Calculations on CaClSTl (R3m) with r2SCAN+rVV10 yield an ab-plane effective electron mass of 1.0 mₑ and an electron effective mass along [001] of 1.7 mₑ.

With r2SCAN+rVV10, we obtain for Cs₃O₆RbTe₂ (P3̄m1) an ab-plane effective electron mass of 1.1 mₑ and an electron effective mass along [001] of 5.0 mₑ.

Calculations on La6FeGe2S14 (P3) with r2SCAN yield an ab-plane effective electron mass of 13 mₑ and an electron effective mass along [001] of 3.5 mₑ.

With r2SCAN+U+rVV10, we obtain for Br₂I₄Rb₂V (C2/m) an effective electron mass at 11° to the a direction of 2.8 mₑ, an electron effective mass in a direction tilted 11 degrees from the perpendicular to the ab plane of 6.4 mₑ and a me*[010] of 6.6 mₑ.

Calculations on Ba₄ORbSb₃ (I4/mcm) with r2SCAN+rVV10 yield an ab-plane effective electron mass of 0.66 mₑ and an electron effective mass along [001] of 6.6 mₑ.

Calculations on Ra₂NiN₂ (radium nickel nitride) (I4/mmm) with r2SCAN yield an ab-plane effective electron mass of 0.51 mₑ and an electron effective mass along [001] of 0.69 mₑ.

With r2SCAN+rVV10, we obtain for Np₂SnCl₈ (neptunium tin chloride) (C2/m) a me*[010] of 3.3 mₑ and an electron effective mass at 19° from [101̄] of 18 mₑ.

With r2SCAN, we obtain for FH₂O₂Y (P2₁/m) an effective electron mass at 7° to the a direction of 0.63 mₑ, a me*[010] of 0.64 mₑ and an electron effective mass in a direction tilted 7 degrees from the perpendicular to the ab plane of 0.80 mₑ.